Calculated properties

compound & space group & system & functional & remark & result & measured \\
\hline
Ba$_{19}$In$_{9}$N$_{9}$ (100) & No. 12 & terminated by 2 Ba over N & r2SCAN+rVV10 & - & work function Φ 2.28 eV & - \\
Ni$_{3}$Fe(PO$_{4}$)$_{4}$ & No. 6 & - & r2SCAN+U & - & bulk modulus K 64 GPa & - \\
Ta$_{2}$V$_{2}$GeSi & No. 99 & - & HSE06 hybrid DFT & - & E$_{form}$ -0.63 eV per atom & - \\
WNiSi$_{2}$ & No. 8 & - & MACE-MPA-0 (machine-learned potential) & - & min. optical phonon freq. at Γ (imag. as negative) 108.5 cm-1 & - \\
SnAgSb & No. 129 & - & HSE06 hybrid DFT & - & average volume per atom 25.4 Å^3/atom & - \\
Zn$_{2}$InGaO$_{5}$ (10$\bar{1}$0) & No. 194 & terminated by Zn$_{2}$O$_{3}$ over In$_{2}$Ga$_{2}$O$_{4}$, from the bulk band edges & HSE06 hybrid DFT & - & VBM depth below vacuum 7.23 eV & - \\
C6H14CuN4O12 & P-1 & - & BEEF-vdW & doubtful: it includes the strain energy of another functional's geometry & E$_{form}$ -0.77 eV per atom & - \\
film of ZrSi$_{2}$ (010) on YGe$_{3}$ (021) & - & - & r2SCAN+rVV10 & - & work of separation (WoS) 2.59 J/m^2; shortest interfacial contact distance 2.48 Å; Φ(film) − Φ(substrate) -1.06 eV & - \\
Ti$_{3}$Mo$_{3}$B$_{4}$ & No. 38 & - & r2SCAN meta-GGA & - & bulk modulus K 253 GPa & - \\
non-crystalline TiO$_{2}$ & - & interstitial carbon atom, avg. over sites & HSE06 hybrid DFT & this method missed its lab check; a learned potential made the glass; only 3 of 6 sites gave a value & +3 → +4 charge transition level above the valence band top, atoms fixed in the relaxed structure of charge state +3 1.52 eV; vertical (Franck–Condon) +3 → +4 transition level below the CBM 2.72 eV & - \\
Fe (100)/CdTe (100) interface & - & - & r2SCAN+rVV10 with HSE06 band edges & this method failed a lab check: a barrier's change between two metals on one substrate & n-SBH 0.624 eV; p-SBH 0.668 eV & Fe on CdTe: Schottky barrier for electrons = 0.78 eV (300 K, n-type, highest reported value) \\
Ru$_{2}$TiMoSi$_{4}$ & No. 6 & - & DFT (PBEsol) & doubtful & electron-phonon coupling strength λ 1.007; average distance an electron travels between collisions at 300 K 1.839 nm & - \\
SnGeVO$_{6}$ & No. 102 & - & r2SCAN+U & - & largest sphere-integrated spin magnetic moment 0.82 Bohr magnetons; average spin splitting in the highest 1 eV of occupied states 0.024 eV; mean spin-splitting energy over the first 1 eV of the unoccupied bands 0.066 eV; energy of the most stable non-altermagnetic spin configuration with respect to the most stable altermagnetic one 2.2 meV per magnetic atom & - \\
LaSnSe & No. 139 & - & r2SCAN+rVV10 & - & volume-normalized absorption cross section of a small nanosphere in water (400–700 nm) 19 μm²/μm³; volume-normalized absorption cross section of a small nanosphere in water (700–1350 nm) 7.0 μm²/μm³ & - \\
Pt3SSe3Te2 & Cm & - & vdW-DF-C09 & - & DOS near E$_{F}$ (about ±0.2 eV) 0.246 states/eV per atom & - \\
MgAl$_{2}$Te$_{4}$ & No. 82 & hole transport & r2SCAN with spin–orbit coupling & - & thermoelectric power (TEP) at 600 K with doping of 1e+18 per cubic centimetre 649 μV K⁻¹; thermoelectric power (TEP) at 600 K with doping of 1e+19 per cubic centimetre 451 μV K⁻¹; thermoelectric power (TEP) at 600 K with doping of 1e+20 per cubic centimetre 258 μV K⁻¹; thermoelectric power (TEP) at 600 K with doping of 1e+21 per cubic centimetre 102 μV K⁻¹ & - \\
AgBrCl$_{2}$ & No. 166 & - & r2SCAN+rVV10 shifted to the HSE06 gap & - & calculated absorption onset energy minus bandgap 0.67 eV; threshold energy for direct absorption of 10 per micrometer 3.05 eV; linear absorption coefficient (direct transitions, 589 nm) 0.48 per μm; ideal PCE at 0.5 μm absorber thickness (direct transitions only) 13.9 % & - \\
TiOBr & No. 59 & T/K = 600 & r2SCAN+U+rVV10 & - & 100 × F$_{cubic}$/F$_{harmonic}$ at classical thermal displacements 25; percentage share of four-phonon interactions in the scattering of heat-conducting phonons 24; percentage contribution of tunneling to thermal conductivity 6 & - \\
GaAlAsSb (010) & No. 8 & 10.6 Å thin film & HSE03 & doubtful & DOS near E$_{F}$ (about ±0.2 eV) 0.289 states/eV per atom & - \\
Sc$_{3}$Cu$_{2}$Al$_{4}$ & No. 12 & - & r2SCAN meta-GGA & - & R(450 nm) 37 %; R(550 nm) 46 %; R(633 nm) 52 %; R(650 nm) 54 % & - \\
Tl$_{2}$TeSe$_{4}$ & No. 12 & - & r2SCAN+rVV10 & - & E$_{coh}$ 2.80 eV per atom; calculated density 6.94 g/cm^3; formation energy E$_{f}$ calculated with spin–orbit coupling (SOC) -0.183 eV per atom & - \\
MgZrPd$_{2}$Bi$_{2}$ & No. 122 & - & r2SCAN meta-GGA & may be too low, without LO-TO splitting & ω$_{max}$ 214 cm-1 & - \\
NdCuGe$_{2}$ & No. 63 & - & r2SCAN meta-GGA & - & EFG tensor eigenvalue V$_{zz}$ for Cu 0.40 ×10²¹ V/m²; asymmetry parameter of the electric field gradient at Cu 0.64; magnitude of the Cu quadrupole coupling constant 2.13 MHz; position of the highest-frequency peak in the copper NQR spectrum 1.13 MHz & - \\
Ti$_{5}$O$_{2}$ & No. 15 & - & r2SCAN meta-GGA & - & calculated density 4.98 g/cm^3; signed distance to the hull of all other phases (positive above) 15 meV/atom; E$_{coh}$ 5.87 eV per atom; DOS(E$_{F}$) 0.39 per eV per atom & - \\
La$_{2}$Pt$_{2}$Au & No. 127 & - & r2SCAN meta-GGA & - & per-atom electron population of the occupied La(5d) states 2.1; centroid of the occupied La 5d PDOS (E$_{F}$ = 0) -3.08 eV; per-atom electron population of the occupied La(4f) states 0.2; centroid of the occupied La 4f PDOS (E$_{F}$ = 0) -2.65 eV; per-atom electron population of the occupied Pt(5d) states 9.0; centroid of the occupied Pt 5d PDOS (E$_{F}$ = 0) -3.33 eV & - \\
Hf$_{0.889}$Sn$_{0.111}$Se$_{2}$ & No. 164 & disordered solid solution & HSE06 hybrid DFT & - & calculated E$_{gap}$ with SO coupling 0.81 eV & - \\
ZnAg3Zr4Bi4 & I4mm & on the lattice of Mg3ZnZr4Bi4 & r2SCAN meta-GGA & - & min. optical phonon freq. at Γ (imag. as negative) 54.41 cm-1 & - \\
Y$_{6}$TeO$_{12}$ & No. 148 & - & r2SCAN meta-GGA & - & energy above the ground-state hull 0.0 meV/atom; E$_{coh}$ 6.62 eV per atom; calculated density 5.49 g/cm^3; formation energy E$_{f}$ calculated with spin–orbit coupling (SOC) -3.398 eV per atom & - \\
Cr$_{2}$NbV$_{3}$(PO$_{4}$)$_{6}$ & No. 1 & - & r2SCAN+U & - & J$_{s}$ 0.052 T & - \\
film of hexagonal C (0001) on TiN (100), fit 2 & - & - & r2SCAN+rVV10 & - & work of separation (WoS) 0.575 J/m^2; shortest interfacial contact distance 2.79 Å; Φ(film) − Φ(substrate) 1.33 eV & - \\
Li$_{8}$NbO$_{6}$ & No. 2 & T/K = 300 & r2SCAN meta-GGA & - & κ$_{L}$,a 4.0 W/mK; κ$_{L}$,b 4.0 W/mK; c-axis lattice thermal conductivity 4.3 W/mK & - \\
Ti$_{2}$MnRh$_{2}$CuGa$_{2}$ & No. 115 & - & HSE06 hybrid DFT & - & calculated electronic band gap 0.00 eV & - \\